Calculated properties

cubic LiHg4 (Im-3m, cubic) by r2SCAN meta-GGA → formation energy per atom -0.11 eV per atom
tetragonal ZrCuSiAs (P4/nmm, tetragonal) by r2SCAN+rVV10 → formation energy per atom -0.70 eV per atom
tetragonal HfNbN (P4/nmm, tetragonal) by DFT (PBEsol) → frequency of the lowest Γ-point optical mode (negative values denote imaginary frequencies) 121.3 cm⁻¹, ab-plane electron-phonon resistivity at 300 K 21.48 micro-ohm cm, phonon resistivity ρ_ph parallel to c at T = 300 K 34.22 micro-ohm cm, electron-phonon mass enhancement parameter λ 0.510, electron mean free path at 300 K 5.628 nm
KV3O6(SeO3)2 (P63) by r2SCAN+rVV10 → net magnetic moment μ 0.00 μB/atom
monoclinic Cs2Li3CrTe4 (P2_1/m, monoclinic) by r2SCAN meta-GGA → formation energy per atom -0.99 eV per atom
D022 VAl3 by DFT-LDA → average v_F 2.113 10⁵ m/s
hexagonal HfBe2 (P6_3/mmc, hexagonal) by isotropic Eliashberg theory in PBEsol → isotropic Eliashberg T_c 0.0 K
trigonal AlBN2 (P3m1, trigonal) by DFT (PBEsol) → theoretical band gap E_g 4.02 eV